DFT results

## Rb2Li2ZnCdSe4 (#21)
AM05 results
harmonic mean of the directional hole effective masses: 0.676 m0